{"compound": "C12H12Cl4CuN2", "space_group": "P-1, no. 2", "method": "r²SCAN+rVV10", "occupation n_2p per N atom": 3.0, "N 2p-band center vs. VBM (occupied states) [eV]": -6.86, "occupation n_1s per H atom": 0.6, "H 1s-band center vs. VBM (occupied states) [eV]": -6.58, "occupation n_3d per Cu atom": 9.4, "Cu 3d-band center vs. VBM (occupied states) [eV]": -2.13}
{"compound": "Ti4CN3", "space_group": "R-3m, no. 166", "method": "r2SCAN", "occupation n_3d per Ti atom": 2.5, "occupied Ti 3d band center relative to the Fermi level [eV]": -4.01, "occupation n_2p per C atom": 3.4, "occupied C 2p band center relative to the Fermi level [eV]": -3.79, "occupation n_2p per N atom": 4.2, "occupied N 2p band center relative to the Fermi level [eV]": -5.37}
{"compound": "GaInPtCa", "space_group": "C2/m, no. 12", "method": "r2SCAN", "occupation n_4s per Ga atom": 1.3, "occupied Ga 4s band center relative to the Fermi level [eV]": -6.44, "occupation n_4p per Ga atom": 2.4, "occupied Ga 4p band center relative to the Fermi level [eV]": -2.99}
{"compound": "Co2Rh3Pt3", "space_group": "Pmmm", "method": "r2SCAN", "occupation n_3d per Co atom": 7.5, "occupied Co 3d band center relative to the Fermi level [eV]": -2.97, "occupation n_4d per Rh atom": 8.3, "occupied Rh 4d band center relative to the Fermi level [eV]": -2.88, "occupation n_5d per Pt atom": 8.9, "occupied Pt 5d band center relative to the Fermi level [eV]": -3.82}
{"compound": "AgCu3Hf2", "space_group": "P4mm, no. 99", "method": "r2SCAN", "occupation n_5d per Hf atom": 3.3, "occupied Hf 5d band center relative to the Fermi level [eV]": -2.70, "occupation n_3d per Cu atom": 9.7, "occupied Cu 3d band center relative to the Fermi level [eV]": -3.79, "occupation n_4d per Ag atom": 9.7, "occupied Ag 4d band center relative to the Fermi level [eV]": -6.01}
{"compound": "HgAgCs2Cl6", "space_group": "I4/mmm, no. 139", "method": "r²SCAN+rVV10", "occupation n_5p per Cs atom": 6.0, "Cs 5p-band center vs. VBM (occupied states) [eV]": -6.94, "occupation n_4d per Ag atom": 9.5, "Ag 4d-band center vs. VBM (occupied states) [eV]": -3.47, "occupation n_5d per Hg atom": 9.9, "Hg 5d-band center vs. VBM (occupied states) [eV]": -6.32}
{"compound": "InZnCu4", "space_group": "F-43m, no. 216", "method": "r2SCAN", "occupation n_5p per In atom": 2.9, "occupied In 5p band center relative to the Fermi level [eV]": -3.73}
{"compound": "chromium arsenide", "space_group": "P63/mmc, no. 194", "method": "r2SCAN", "occupation n_3d per Cr atom": 4.9, "occupied Cr 3d band center relative to the Fermi level [eV]": -2.88, "occupation n_4s per As atom": 1.6, "occupied As 4s band center relative to the Fermi level [eV]": -11.75, "occupation n_4p per As atom": 3.8, "occupied As 4p band center relative to the Fermi level [eV]": -3.82}
{"compound": "Ru2Y5Sb", "space_group": "I4/mcm, no. 140", "method": "r2SCAN", "occupation n_5p per Sb atom": 3.9, "occupied Sb 5p band center relative to the Fermi level [eV]": -3.09}
{"compound": "La6Sb4O12Te3", "space_group": "Fd-3m, no. 227", "method": "r2SCAN", "occupation n_5d per La atom": 1.2, "La 5d-band center vs. VBM (occupied states) [eV]": -4.87, "occupation n_4f per La atom": 0.2, "La 4f-band center vs. VBM (occupied states) [eV]": -4.00, "occupation n_5s per Sb atom": 1.5, "Sb 5s-band center vs. VBM (occupied states) [eV]": -8.17}
{"compound": "Ga9Pt2La3", "space_group": "Immm, no. 71", "method": "r2SCAN", "occupation n_4s per Ga atom": 1.0, "occupied Ga 4s band center relative to the Fermi level [eV]": -6.57, "occupation n_4p per Ga atom": 2.0, "occupied Ga 4p band center relative to the Fermi level [eV]": -3.22}
{"compound": "AuPtPdHf", "space_group": "I-4m2, no. 119", "method": "r2SCAN", "occupation n_5d per Hf atom": 2.9, "occupied Hf 5d band center relative to the Fermi level [eV]": -3.42, "occupation n_4d per Pd atom": 9.3, "occupied Pd 4d band center relative to the Fermi level [eV]": -3.37, "occupation n_5d per Pt atom": 9.0, "occupied Pt 5d band center relative to the Fermi level [eV]": -3.50}
{"compound": "SnNb4B3", "space_group": "P63/mmc, no. 194", "method": "r2SCAN", "occupation n_4d per Nb atom": 4.1, "occupied Nb 4d band center relative to the Fermi level [eV]": -2.94, "occupation n_5s per Sn atom": 1.3, "occupied Sn 5s band center relative to the Fermi level [eV]": -7.87, "occupation n_5p per Sn atom": 2.6, "occupied Sn 5p band center relative to the Fermi level [eV]": -3.44}
{"compound": "Ca3Cu4Sn7", "space_group": "C2/m", "method": "r2SCAN", "occupation n_3d per Cu atom": 9.8, "occupied Cu 3d band center relative to the Fermi level [eV]": -3.34, "occupation n_5s per Sn atom": 1.6, "occupied Sn 5s band center relative to the Fermi level [eV]": -7.25, "occupation n_5p per Sn atom": 3.1, "occupied Sn 5p band center relative to the Fermi level [eV]": -2.95}
{"compound": "BaPoO3", "space_group": "P21/m, no. 11", "method": "r2SCAN", "occupation n_5p per Ba atom": 5.9, "Ba 5p-band center vs. VBM (occupied states) [eV]": -11.45, "occupation n_6p per Po atom": 1.9, "Po 6p-band center vs. VBM (occupied states) [eV]": -4.57, "occupation n_2p per O atom": 5.1, "O 2p-band center vs. VBM (occupied states) [eV]": -2.59}
{"compound": "TlMnP3O9", "space_group": "Pnma", "method": "r²SCAN+U", "occupation n_6s per Tl atom": 2.0, "Tl 6s-band center vs. VBM (occupied states) [eV]": -3.12, "occupation n_6p per Tl atom": 0.4, "Tl 6p-band center vs. VBM (occupied states) [eV]": -4.22, "occupation n_3d per Mn atom": 5.1, "Mn 3d-band center vs. VBM (occupied states) [eV]": -1.46}